At the SCAN+rVV10 level, MgNbPt₂ [#123] (remark: doubtful) shows a ⟨vF⟩ of 6.667 10⁵ m/s.
At the optB88-vdW level, Y2InS [R-3m] (on the lattice of Sc2InS) (remark: doubtful) shows a ⟨vF⟩ of 4.367 10⁵ m/s.
At the HSE level, Y₂PdAg [#123] (+1% isotropic strain within the (110) plane) (remark: doubtful) shows a ⟨vF⟩ of 6.646 10⁵ m/s.
At the GGA-PBEsol level, Ru2Mn [P-3m1] (remark: not the ground state) shows a ⟨vF⟩ of 3.117 10⁵ m/s, a spin polarization near the Fermi level of 2.35 %, a maximum site-projected spin moment of 2.489 μB, a magneto-crystalline anisotropy energy (MAE) per volume (positive values favour an easy axis) of 0.754 MJ/m³ and an atomic orbital magnetic moment (most magnetic element) of 0.042 μB.
At the WC level, LiZrPt₂ [#123] (in the unit cell of LiNbPt₂) (remark: doubtful) shows a ⟨vF⟩ of 5.855 10⁵ m/s.
According to vdW-DF-C09, LaGa₂Sb [#123] (remark: doubtful) has a ⟨vF⟩ of 5.885 10⁵ m/s.
According to r2SCAN+rVV10, In2SnPb [I-4m2] (-1% uniaxial strain along [010]) (remark: doubtful) has a ⟨vF⟩ of 10.13 10⁵ m/s.